Compound & Symmetry & Theory & Remark & Result \\
\hline
Zn$_2$TiHf$_3$ & P4/mmm, No. 123 & r²SCAN & - & principal component of the electric field gradient at the titanium site 3.40 ×10²¹ V/m²; Ti quadrupolar asymmetry parameter η$_Q$ 0.00; magnitude of the Ti quadrupole coupling constant 20.3 MHz; highest-frequency Ti NQR line 4.35 MHz; principal component of the electric field gradient at the zinc site -1.08 ×10²¹ V/m²; Zn quadrupolar asymmetry parameter η$_Q$ 0.00 \\
Bi$_2$Ti$_3$ScP$_2$ & P3m1, No. 156 & LDA & - & V/N 18.5 Å³/atom \\
Ag7In & Fm-3m & rVV10 & doubtful: it includes the strain energy of another functional's geometry & heat of formation 0.00 eV per atom \\
RbCl$_2$ & I4/mmm, No. 139 & DD-RSH-CAM & - & calculated min. direct gap 6.609 eV \\
ZnHgBe2Te4 & P3m1, trigonal & SevenNet-0 (machine-learned potential) & - & lowest zone-center optical phonon frequency (negative if imaginary) 22.24 cm-1 \\
Ba$_4$Si$_3$Br$_2$ & P2$_1$/c, No. 14 & HSE06 & - & calculated band gap E$_g$ 0.70 eV \\
C$_6$H$_{10}$N$_2$Na$_2$O$_{10}$S$_2$Zn & P2$_1$/c, No. 14 & r2SCAN+rVV10 & - & heat of formation -0.93 eV per atom \\
PuBr4 & C2/c & r2SCAN+rVV10 & - & net magnetization 0.27 T \\
Ti$_4$Rb$_2$H$_3$F$_{21}$ & P$\bar{1}$, No. 2 & r²SCAN & - & E_above_hull 0.0 meV per atom; energy of cohesion 4.76 eV per atom; mass per unit volume 2.84 g/cc \\
Sr2SnS3 & Immm & r2SCAN+rVV10 & - & V/N 26.4 Å³/atom \\
Ba3MgSi2 & Ibam & r²SCAN & - & stiffness coefficient c$_{44}$ 14.3 GPa; stiffness coefficient c$_{55}$ 20.6 GPa; stiffness coefficient c$_{66}$ 20.9 GPa \\
AgZrB & Cmcm, No. 63 & r²SCAN & - & G-modulus 96.2 GPa; Young's modulus E 240 GPa; Poisson's ratio (μ) 0.25; mass per unit volume 8.04 g/cc; bulk modulus 154 GPa; universal anisotropy 0.71 \\